DFT results

When ScHfPd3 (C2/m) is calculated with r2SCAN, the reflection dip wavelength λ_dip is 510 nm and the dip reflectance is 37 %. We ran r2SCAN on Cu6O8Y (Fm-3m, cubic) and found that its reflection dip wavelength λ_dip is 460 nm and its dip reflectance is 18 %. We ran r2SCAN on Ba3Rh4Zn4 (I-43m) and found that its reflection dip wavelength λ_dip is 580 nm and its dip reflectance is 52 %. We ran r2SCAN on LaMg2Y (Fm-3m, cubic) and found that its reflection dip wavelength λ_dip is 480 nm and its dip reflectance is 47 %. When Al3Ni (Pnma, orthorhombic) is calculated with r2SCAN, the reflection dip wavelength λ_dip is 550 nm and the dip reflectance is 57 %. When RhTi (Cmmm, orthorhombic) is calculated with r2SCAN, the reflection dip wavelength λ_dip is 500 nm and the dip reflectance is 46 %. When SrRhZnGe2 (I-4m2) is calculated with r2SCAN, the reflection dip wavelength λ_dip is 660 nm and the dip reflectance is 30 %. When Al5PdPtSr (Imm2, orthorhombic) is calculated with r2SCAN, the reflection dip wavelength λ_dip is 560 nm and the dip reflectance is 51 %. We ran r2SCAN on AcPdSi3 (I4mm) and found that its reflection dip wavelength λ_dip is 630 nm and its dip reflectance is 52 %. We ran r2SCAN on AlCu2Y (P63/mmc, hexagonal) and found that its reflection dip wavelength λ_dip is 420 nm and its dip reflectance is 36 %. When IrRhTe4 (P2/m, monoclinic) is calculated with r2SCAN+rVV10, the reflection dip wavelength λ_dip is 700 nm and the dip reflectance is 49 %. When CaLaMg2 (P4/mmm, tetragonal) is calculated with r2SCAN, the reflection dip wavelength λ_dip is 610 nm and the dip reflectance is 54 %. When In5Ni2Y4 (P2/m, monoclinic) is calculated with r2SCAN, the reflection dip wavelength λ_dip is 410 nm and the dip reflectance is 47 %. We ran r2SCAN on Ga4InIrLa (P4/mmm, tetragonal) and found that its reflection dip wavelength λ_dip is 520 nm and its dip reflectance is 46 %. When AgAu2Mg2Sc2Zn (P-4m2, tetragonal) is calculated with r2SCAN, the reflection dip wavelength λ_dip is 450 nm and the dip reflectance is 36 %. We ran r2SCAN on AlCuMn (P4/nmm, tetragonal) and found that its reflection dip wavelength λ_dip is 740 nm and its dip reflectance is 54 %. We ran r2SCAN on Y2Cu3ZnAl4 (P-4m2) and found that its reflection dip wavelength λ_dip is 580 nm and its dip reflectance is 35 %. When Al2RhRu (P4/mmm, tetragonal) is calculated with r2SCAN, the reflection dip wavelength λ_dip is 660 nm and the dip reflectance is 35 %. When Ca4Ag3Bi8 (P-4m2) is calculated with r2SCAN+rVV10, the reflection dip wavelength λ_dip is 490 nm and the dip reflectance is 34 %. When Co3Ti4W (P4/mmm, tetragonal) is calculated with r2SCAN, the reflection dip wavelength λ_dip is 600 nm and the dip reflectance is 51 %. When Al8La3Y (P3m1, trigonal) is calculated with r2SCAN, the reflection dip wavelength λ_dip is 740 nm and the dip reflectance is 59 %. When Mg5Rh (C2/m, monoclinic) is calculated with r2SCAN, the reflection dip wavelength λ_dip is 620 nm and the dip reflectance is 63 %. When Au3Ba2InSn4 (P-4m2, tetragonal) is calculated with r2SCAN, the reflection dip wavelength λ_dip is 470 nm and the dip reflectance is 51 %. We ran r2SCAN+rVV10 on KSe3Ta (P63mc, hexagonal) and found that its reflection dip wavelength λ_dip is 400 nm and its dip reflectance is 18 %.